r2SCAN+rVV10 predicts that TiN(100) (Fm-3m) grown on KSmS2(10-14) (R-3m) has a shortest nearest-neighbour distance across the interface of 2.71 Å and an interfacial dipole of 0.104 eV.
r2SCAN+rVV10 gives Fm-3m ZrB12(100) on Pnma Na2S5(011), fit 3 a shortest nearest-neighbour distance across the interface of 1.89 Å and an interfacial dipole of 0.327 eV.
r2SCAN+rVV10 gives Cu(100) (Fm-3m) grown on LaAlO3(01-12) (R-3c) a shortest nearest-neighbour distance across the interface of 2.10 Å.
r2SCAN+rVV10 gives NbRu(101) (P4/mmm) grown on MgB4(101) (Pnma) a shortest nearest-neighbour distance across the interface of 2.33 Å and an interfacial dipole of 1.96 eV.
r2SCAN+rVV10 gives AgInTe2(001) (I-42d) grown on InSb(100) (F-43m), lattice match 2 a smallest atom-to-atom distance between the two slabs of 2.72 Å.
r2SCAN+rVV10 gives Fm-3m Cu(110) on Ia-3 Lu2O3(110) a shortest nearest-neighbour distance across the interface of 1.92 Å and an interfacial dipole of 2.10 eV.
r2SCAN+rVV10 predicts that TaC(100) (Fm-3m) grown on ZrO2(111) (Fm-3m) has a shortest nearest-neighbour distance across the interface of 2.11 Å and an interfacial dipole of -0.30 eV.
r2SCAN+rVV10 predicts that Pm-3m HfRu(110) on Pmc21 AlGaN2(100) [wurtzite (11-20)] has a shortest nearest-neighbour distance across the interface of 2.09 Å and an interfacial dipole of 0.13 eV.